{"compound": "sodium silver fluoride (NaAgF₂)", "space_group": "R-3m, no. 166", "system": "mercury atom occupying a sodium lattice site, 1 of 7 replaced", "method": "DFT (PBEsol)", "energy of substitution [eV]": 4.48}
{"compound": "TiAuAl", "space_group": "I4mm", "method": "PET-OMAD-S (machine-learned potential)", "remark": "without LO-TO splitting", "highest phonon wavenumber at q = 0 (without LO–TO splitting) [1/cm]": 306}
{"compound": "Ag₃Sn on 4H-SiC(000-1)", "method": "DFT (r2SCAN)", "interfacial energy per unit area (γ_int) [J/m2]": 1.64}
{"compound": "Ti₃Cu₅ intermetallic", "space_group": "Fmmm, no. 69", "method": "DFT (r2SCAN)", "DOS at EF [per eV per atom]": 0.72}
{"compound": "sodium indium gallium iodide (NaInGaI₃)", "space_group": "P2₁/m, no. 11", "method": "r²SCAN+rVV10", "theoretical energy gap [eV]": 1.45}
{"compound": "triclinic nickel metavanadate", "method": "r²SCAN+U+rVV10", "remark": "the magnetic order is undecided", "net spin moment [μB per atom]": 0.22}
{"compound": "Sr4Au3Sn", "space_group": "Pmm2", "method": "DFT (r2SCAN)", "DOS at EF [per eV per atom]": 0.65}
{"compound": "francium thallium arsenide (Fr₃TlAs)", "space_group": "Cmcm, no. 63", "method": "r²SCAN+rVV10", "ħω_p [eV]": 1.82, "√⟨v_F²⟩ [×10⁵ m/s]": 3.43, "product of resistivity and mean free path [×10⁻¹⁶ Ω m²]": 55.0, "minimum unscreened plasma frequency [eV]": 1.29, "maximum plasma frequency [eV]": 2.48, "product of bulk resistivity and mean free path (ρ0λ) along the optimal axis [×10⁻¹⁶ Ω m²]": 34.5}
{"compound": "Mg₂RhGa₈ intermetallic", "space_group": "P4/mmm, no. 123", "method": "DFT (r2SCAN)", "C11 [GPa]": 108, "C12 [GPa]": 40.9, "C13 [GPa]": 61.3, "C33 [GPa]": 93.7, "C44 [GPa]": 21.4, "C66 [GPa]": 13.2}
{"compound": "BaGeSi", "space_group": "P-6m2, no. 187", "method": "DFT (r2SCAN)", "out-of-plane (c-axis) ρλ product [10⁻¹⁶ Ω m²]": 36.21}
{"compound": "lead cadmium chloride (Pb₂CdCl₆)", "space_group": "Pnnm, no. 58", "method": "r²SCAN+rVV10", "distance to the convex hull [meV atom⁻¹]": 62, "cohesion energy [eV atom⁻¹]": 3.10, "theoretical density [g/cc]": 4.54, "E_form (SOC) [eV atom⁻¹]": -1.319}
{"compound": "calcium platinum gallium oxide (Ca₂PtGaO₆)", "space_group": "R-3, no. 148", "system": "P = 12 GPa", "method": "MACE-MPA-0 (machine-learned potential)", "softest optical mode frequency at q = 0 (negative if unstable) [1/cm]": -44.18}
{"compound": "LaScPd₂ intermetallic", "space_group": "R-3m, no. 166", "method": "DFT (r2SCAN)", "spectral width of the indefinite-permittivity range [eV]": 0.00, "average interband dielectric loss factor ε″ over the 800–2500 nm band": 28}
{"compound": "Zr₆In₅Ga intermetallic", "space_group": "Immm, no. 71", "method": "DFT (r2SCAN)", "enthalpy of formation [eV atom⁻¹]": -0.45}
{"compound": "kieserite-type ZnSeO₄·H₂O", "system": "(111) surface plane, terminated by H over H, O, O and O", "method": "DFT (r2SCAN)", "γ_surf [J/m2]": 0.41}
{"compound": "LaMg₅Pd₂ intermetallic", "space_group": "Immm, no. 71", "method": "DFT (r2SCAN)", "ħω_p [eV]": 4.85, "√⟨v_F²⟩ [×10⁵ m/s]": 5.86, "product of resistivity and mean free path [×10⁻¹⁶ Ω m²]": 13.4, "minimum unscreened plasma frequency [eV]": 4.36, "maximum plasma frequency [eV]": 5.18, "product of bulk resistivity and mean free path (ρ0λ) along the optimal axis [×10⁻¹⁶ Ω m²]": 11.3}
{"compound": "francium sodium hydride (FrNaH₂)", "space_group": "P4/nmm, no. 129", "method": "DFT (r2SCAN)", "r²SCAN energy gap without spin-orbit interaction [eV]": 3.01}
{"compound": "barium sulfide (Ba₂S₃)", "space_group": "I4₁md, no. 109", "method": "r²SCAN and r²SCAN+rVV10", "remark": "signs depend on the cell's orientation", "linear EO (Pockels) coefficient r33 [pm/V]": -4.88, "linear EO (Pockels) coefficient r51 [pm/V]": 1.24, "linear EO (Pockels) coefficient r13 [pm/V]": 0.26}
{"compound": "La₂Rh₄AgSn₃ intermetallic", "space_group": "P-4m2, no. 115", "method": "DFT (r2SCAN)", "La 5d partial density of states at the Fermi level per eV per La atom": 0.58, "La 4f partial density of states at the Fermi level per eV per La atom": 0.084, "Rh 4d partial density of states at the Fermi level per eV per Rh atom": 0.45, "Ag 4d partial density of states at the Fermi level per eV per Ag atom": 0.075, "Sn 5s partial density of states at the Fermi level per eV per Sn atom": 0.060, "Sn 5p partial density of states at the Fermi level per eV per Sn atom": 0.39}
{"compound": "rhombohedral perovskite LAO", "system": "Al 2p, reference: aluminium, in space group 225", "method": "DFT (r2SCAN)", "binding energy relative to the valence band maximum [eV]": 71.80, "chemical shift of the core level [eV]": -0.90, "initial-state shift [eV]": -3.03, "core-hole screening contribution to the binding energy shift [eV]": 2.14}
{"compound": "potassium protactinium neptunium selenide (K₂Pa₂NpSe₆)", "space_group": "C2/m, no. 12", "method": "r²SCAN+rVV10", "principal component of the electric field gradient at the potassium site [×10²¹ V/m²]": -1.14, "ηQ(K)": 0.06, "abs(CQ) for K [MHz]": 1.67, "highest K NQR frequency [MHz]": 0.833}
{"compound": "tetragonal tungsten bronze Ba₃Nb₅O₁₅", "system": "neutral niobium vacancy, 8j, frac. coords. 0.08 0.21 0.5, μ_Nb at the Nb-rich limit", "method": "DFT (r2SCAN)", "unrelaxed defect formation energy [eV]": 12.93, "ΔM_net [μ_B]": 0.0}
{"compound": "samarium rhenium oxide (Sm₂ReO₅)", "space_group": "P4/n, no. 85", "method": "DFT (r2SCAN)", "enthalpy of formation [eV atom⁻¹]": -3.05}
{"compound": "AgIn₂SbTe₂", "space_group": "I-4m2, no. 119", "method": "HSE06 + spin-orbit coupling", "intrinsic Saa(300 K) [μV K⁻¹]": -373, "intrinsic Saa(600 K) [μV K⁻¹]": -190, "intrinsic Saa(900 K) [μV K⁻¹]": -130, "intrinsic Seebeck coefficient along the c axis at 600 K [μV K⁻¹]": -192, "intrinsic Seebeck coefficient along the c axis at 900 K [μV K⁻¹]": -137}